V4WRu (P4/mmm) by rMS-RPBEl → unit cell volume (6 atoms) 82.02 Å³
K5RbS6 (Amm2) by DFT (PBE) → unit cell volume (24 atoms) 772.8 Å³
Au₂SnO₄ (C2/c) by r2SCAN+rVV10 → unit cell volume 379.1 Å³, number of formula units Z 4, volume per atom 13.54 Å³
V7Fe2Au2Ga (Pmmm) by DFT (PBE) → unit cell volume (24 atoms) 331.2 Å³
SiSe2 (I-42d) by DFT (PBEsol) → unit cell volume (12 atoms) 304.8 Å³, volume per atom 25.40 Å³
CaAl₂SnO₆ (P3̄m1) by HSE06+D3 → unit cell volume (Z = 1) 111.6 Å³
As (Pm-3m) by PBE+D3(BJ) → unit cell volume 19.52 Å³, number of atoms in the cell 1
Ba₄AuBi₂ (R3̄m) by r2SCAN+rVV10 → unit cell volume (hexagonal axes) 862.3 Å³, number of atoms in the cell 21
In₃GaPAs₃ (P3m1) by r2SCAN meta-GGA → unit cell volume 210.9 Å³, number of atoms in the cell 8
Sc₁₂Ti₅N₁₈ (P1̄) by r2SCAN meta-GGA → unit cell volume 385.7 Å³, number of formula units Z 1
PtZn7Ni (Fmm2) by r2SCAN+rVV10 → unit cell volume 479.8 Å³, number of atoms in the cell 36
Ti3Al2 (C2/m) by PET-OMat-S (machine-learned potential) → unit cell volume (Z = 2) 165.6 Å³
RhCdSb (F-43m) by DFT (PBEsol) → unit cell volume (Z = 4) 245.3 Å³
zinc-blende AlAs (F-43m) by r2SCAN meta-GGA → unit cell volume 183.6 Å³, number of atoms in the cell 8
Sr3Ga2Si2 (Immm) by r2SCAN meta-GGA → unit cell volume 377.3 Å³, number of formula units Z 2, volume per atom 26.95 Å³
GaHf₃N₂ (P6₃/mmc) by r2SCAN+rVV10 → unit cell volume (12 atoms) 167.6 Å³
Ga3Al2P3Sb2 (R3m) by r2SCAN meta-GGA → unit cell volume (hexagonal axes) 710.2 Å³, number of formula units Z 3
Sb (Im-3m) by SCAN → unit cell volume 52.51 Å³, number of atoms in the cell 2, volume per atom 26.26 Å³
InTe (P6₃/mmc) by r2SCAN+rVV10 → unit cell volume 288.6 Å³, number of atoms in the cell 8, volume per atom 36.08 Å³
SrTa₂S₄O₂ (C2) by rMS-RPBEl → unit cell volume (18 atoms) 390.1 Å³
Zr₄Nb₅Al₃ (Amm2) by DFT (PBEsol) → unit cell volume 452.2 Å³, number of atoms in the cell 24
Ag6MnCl12 (R-3) by r2SCAN+rVV10 → unit cell volume (hexagonal axes, 57 atoms) 1272 Å³
GaVCSn (P3m1) by PET-OMat-S (machine-learned potential) → unit cell volume 69.15 Å³, number of atoms in the cell 4
BaCuZn₄ (C2/m) by r2SCAN meta-GGA → unit cell volume 493.0 Å³, number of atoms in the cell 24